* NbSi4C5 (I-4): vdW-DF3-opt1 cell volume V 224.2 Å³, number of formula units Z 2
* Li5S2Cl (Imm2): r²SCAN volume of the unit cell 261.6 Å³, number of formula units Z 2
* CrF2 (P21/c): CHGNet 0.3.0+D3(BJ) (machine-learned potential) volume of the conventional unit cell (6 atoms) 78.00 Å³
* MnNiF4 (P2_1/c): r²SCAN+U volume of the conventional unit cell (12 atoms) 132.5 Å³
* GaCuPdIr (F-43m): optPBE-vdW conventional cell volume (16 atoms) 224.8 Å³
* Bi2BaB2O7 (R32): PBEsol cell volume (hexagonal axes, 36 atoms) 515.6 Å³, volume per atom 14.32 Å³
* TiPbNAs (P3m1): PBE cell volume V 79.87 Å³, number of formula units Z 1
* BiLiRb2 (Cmcm): r²SCAN unit-cell volume 664.9 Å³, number of atoms in the cell 16
* Fe6Mn (C2/m): SevenNet-l3i5 (machine-learned potential) volume of the unit cell (14 atoms) 151.2 Å³, volume per atom 10.80 Å³
* CoCaCs2Cl6 (Fm-3m): r²SCAN+U+rVV10 volume of the conventional unit cell 1097 Å³, number of formula units Z 4
* GaAl2N3 (P63mc): PET-OMat-S (machine-learned potential) cell volume (12 atoms) 132.0 Å³
* CdCl2 (cadmium(II) chloride) (P-3m1): rev-vdW-DF2 cell volume V (Z = 1) 74.78 Å³, volume per atom 24.93 Å³
* epsilon-tantalum mononitride (P-62m): PBEsol volume of the unit cell (Z = 3) 67.27 Å³
* Zn3HgS2Se2 (Pm): Stillinger-Weber (force field) volume of the unit cell 180.9 Å³, number of atoms in the cell 8
* H4NiO2Br2 (C2/m): r²SCAN cell volume V 242.4 Å³, number of atoms in the cell 18
* InNaK2F6 (Fm-3m): HSE06 volume of the conventional unit cell (Z = 4) 641.7 Å³
* CdMgTeS (Pm): PBEsol unit cell volume 226.7 Å³, number of formula units Z 2, volume per atom 28.33 Å³
* AlMoV4 (P4/mmm): r²SCAN unit cell volume 85.50 Å³, number of formula units Z 1, volume per atom 14.25 Å³
* Co6MoTi (P4/mmm): PBEsol cell volume (8 atoms) 88.56 Å³
* CoHfGe (P-62m): r²SCAN unit cell volume (9 atoms) 136.5 Å³
* NiNbTi2 (P4/mmm): vdW-DF-cx cell volume 60.16 Å³, number of formula units Z 1
* Bi2GaIn (R3m): r²SCAN volume of the unit cell (hexagonal axes) 1695 Å³, number of formula units Z 12
* ThPH (P63/mmc): LDA volume of the unit cell (6 atoms) 99.72 Å³
* VIr2 (I41/amd): PET-OMat-S (machine-learned potential) volume of the unit cell 338.3 Å³, number of formula units Z 8